Computed values

- La3NiGa8Al2 (Pmmm): r2SCAN interband part of Im ε(ω) at a photon energy of 3 eV 19, interband part of Im ε(ω) at a photon energy of 5 eV 8.3